Computed values

[DFT-r2SCAN] Ta4Re3Pd (#123), (201) surface: specific surface energy = 3.0 J/m^2
[HSE06 + spin-orbit coupling] CuScHfS4 (#74): intrinsic conductivity normalised by the relaxation time τ at 600 K = 0.00066 ×10¹⁸ per Ω m s, intrinsic conductivity normalised by the relaxation time τ at 900 K = 0.023 ×10¹⁸ per Ω m s
[SevenNet-0 (machine-learned potential)] MgYNO (Pmc21): volume = 15 Å^3/atom
[DFT-HSE06] Cu3Sn2Si3P6 (#217), temperature: 300: 4ph share of the total scattering rate of heat-carrying phonons at room temperature (HSE06 phonon BTE) = 13.6 %
[HSE06+D3(BJ)] CGa4Cl6O (#160): minimum optical phonon frequency ω_min at the Γ point (imaginary modes negative) = -61.87 cm^-1
[DFT-r2SCAN] Hf2ON2 (P1): shortest Hf–N bond length = 2.06 Å, shortest Hf–O bond length = 2.13 Å
[DFT-r2SCAN] YSiBO5 (P3121): stiffness coefficient c11 = 258 GPa, stiffness coefficient c12 = 143 GPa, stiffness coefficient c13 = 77.1 GPa, stiffness coefficient c33 = 317 GPa, stiffness coefficient c44 = 36.8 GPa, stiffness coefficient c14 = -15.7 GPa
[DFT-r2SCAN] CrMn5Co6 (#71): main component V_zz of the EFG tensor at Cr = -0.22 ×10²¹ V/m², quadrupole asymmetry parameter for chromium = 0.55, magnitude of e²qQ/h at the Cr site = 0.797 MHz, highest Cr NQR frequency = 0.418 MHz
[r²SCAN+rVV10] Rb3Au3Sb2 (#166): average atomic basin volume of rubidium from Bader analysis = 28.7 Å3, average atomic basin volume of gold from Bader analysis = 30.0 Å3, average atomic basin volume of antimony from Bader analysis = 41.1 Å3
[DFT-r2SCAN] TiPd4Al (#12): main component V_zz of the EFG tensor at Ti = 1.10 ×10²¹ V/m², quadrupole asymmetry parameter for titanium = 0.27, magnitude of e²qQ/h at the Ti site = 6.60 MHz, highest Ti NQR frequency = 1.40 MHz, main component V_zz of the EFG tensor at Al = -1.07 ×10²¹ V/m², quadrupole asymmetry parameter for aluminum = 0.36
[DFT-PBEsol] LiInSe2 (I41/amd): minimum optical phonon frequency ω_min at the Γ point (imaginary modes negative) = 39.71 cm^-1
[DFT-r2SCAN] Y2Fe5Si4 (Fmmm): Y-4d N(E_F) per eV per Y atom = 0.43, Fe-3d N(E_F) per eV per Fe atom = 0.46, Si-3p N(E_F) per eV per Si atom = 0.14